Stillinger-Weber (force field) gives CdHg$_{2}$Zn$_{3}$Se$_{6}$ (Pmm2, #25) a unit cell volume of 303.1 Å³ and a number of atoms in the cell of 12. DFT (r2SCAN) gives Na$_{6}$Hg$_{5}$O$_{8}$ (C2/m, #12) a unit cell volume (Z = 2) of 606.9 Å³. DFT-PBE predicts that MgCu$_{2}$TiO$_{4}$ (C2/m, #12) has a unit cell volume (Z = 2) of 187.1 Å³ and a volume per atom of 11.69 Å³. PET-MAD-S 1.6 (machine-learned potential) predicts that B$_{5}$N$_{3}$As$_{2}$ (Imm2, #44) has a unit cell volume of 171.8 Å³ and a number of atoms in the cell of 20. DFT-PBEsol gives Cr$_{4}$Fe$_{5}$Ge$_{2}$ (R-3m, #166) a unit cell volume (hexagonal axes, Z = 3) of 363.7 Å³ and a volume per atom of 11.02 Å³. r2SCAN+D3(BJ) predicts that MgSc$_{4}$C$_{2}$S (P-6m2, #187) has a unit cell volume (Z = 1) of 138.3 Å³ and a volume per atom of 17.29 Å³. N12-SX predicts that Sr2PtH4 (I4/mmm) has a unit cell volume (Z = 2) of 207.5 Å³. vdW-DF-C09 predicts that W$_{2}$S$_{3}$Se (Pm, #6) has a unit cell volume of 109.1 Å³ and a number of formula units Z of 1. r2SCAN-L gives Nb3Zn2In (P4/mmm) a unit cell volume of 102.9 Å³ and a number of atoms in the cell of 6. DFT (LDA) predicts that ordered ZrSi$_{0.5}$Ge$_{0.5}$ (Pmn2$_{1}$, #31) has a unit cell volume of 139.1 Å³ and a number of atoms in the cell of 8. BLYP predicts that c-silicon has a unit cell volume of 174.3 Å³, a number of atoms in the cell of 8 and a volume per atom of 21.79 Å³. hybrid DFT (HSE06) predicts that Cu2ZnGeTe2Se2 (P1) has a unit cell volume of 197.8 Å³ and a number of formula units Z of 1. DFT (r2SCAN) predicts that quadruple perovskite LaCu$_{3}$Ru$_{4}$O$_{12}$ has a unit cell volume of 416.8 Å³ and a number of atoms in the cell of 40. r2SCAN+rVV10 predicts that Li$_{2}$SnBi (P4/mmm, #123) has a unit cell volume of 88.60 Å³ and a number of atoms in the cell of 4. PET-MAD-S 1.6 (machine-learned potential) gives BaSr$_{2}$Pb$_{3}$Se$_{4}$S$_{2}$ (C2, #5) a unit cell volume of 724.5 Å³, a number of atoms in the cell of 24 and a volume per atom of 30.19 Å³. r2SCAN+rVV10 gives Cs$_{2}$NbI$_{2}$Br$_{4}$ (I4/mmm, #139) a unit cell volume (Z = 2) of 666.7 Å³. r2SCAN+D3(BJ) gives Ba3AsCl3 (Pm-3m) a unit cell volume of 267.4 Å³ and a number of atoms in the cell of 7. PET-MAD-S 1.6 (machine-learned potential) predicts that Ca$_{3}$Ag$_{2}$ (P-3m1, #164) has a unit cell volume (Z = 1) of 148.4 Å³. optB86b-vdW predicts that forsterite (magnesium orthosilicate) has a unit cell volume of 293.4 Å³ and a number of formula units Z of 4. DFT (r2SCAN) gives La$_{4}$Pt$_{2}$Zn$_{3}$Ag$_{3}$ (Fmm2, #42) a unit cell volume (Z = 4) of 1128 Å³. DFT-PBEsol predicts that Pb$_{2}$CuH$_{6}$ (I4/mmm, #139) has a unit cell volume (Z = 2) of 189.5 Å³ and a volume per atom of 10.53 Å³. DFT (r2SCAN) gives Ag2CdSiSeTe3 (Cm) a unit cell volume (Z = 2) of 480.0 Å³. r2SCAN+D3(BJ) gives WMoSe$_{2}$Te$_{2}$ (C2/m, #12) a unit cell volume of 549.7 Å³, a number of formula units Z of 4 and a volume per atom of 22.90 Å³. r2SCAN+rVV10 gives Cd$_{2}$ZnSe$_{3}$ (Imm2, #44) a unit cell volume (Z = 2) of 315.2 Å³. optB86b-vdW predicts that 1T-PdS2 (P-3m1) has a unit cell volume (3 atoms) of 51.60 Å³. DFT (r2SCAN) gives Dy$_{3}$Y$_{2}$Pd$_{2}$Pb (C2/m, #12) a unit cell volume (32 atoms) of 838.1 Å³ and a volume per atom of 26.19 Å³. DFT (r2SCAN) gives Zr2Ni4ZnAl (P-3m1) a unit cell volume of 115.0 Å³ and a number of atoms in the cell of 8. DFT (r2SCAN) predicts that Sc$_{2}$InAl$_{2}$ (Cmmm, #65) has a unit cell volume (Z = 2) of 198.2 Å³ and a volume per atom of 19.82 Å³. r2SCAN+rVV10 gives C$_{8}$H$_{6}$BrCl$_{3}$O (P-1, #2) a unit cell volume (38 atoms) of 488.3 Å³. DFT (r2SCAN) gives Ti$_{30}$WMo$_{6}$N$_{39}$ (P1, #1) a unit cell volume of 739.5 Å³, a number of atoms in the cell of 76 and a volume per atom of 9.730 Å³. DFT-PBEsol predicts that Sc$_{2}$AsSe (P6$_{3}$/mmc, #194) has a unit cell volume (8 atoms) of 159.3 Å³. PET-MAD-S 1.6+D3(BJ) (machine-learned potential) predicts that Zn$_{4}$SnPbGe$_{2}$As$_{8}$ (C2, #5) has a unit cell volume of 761.7 Å³ and a number of atoms in the cell of 32.